- Ag4 Au5 Zn4 [I4/m, No. 87]: PET-OMat-S (machine-learned potential) volume of the conventional unit cell 439.5 Å³, number of atoms in the cell 26
- Al2 Na3 O12 P3 [Ia3̄d, No. 230]: r²SCAN volume of the conventional unit cell (160 atoms) 1554 Å³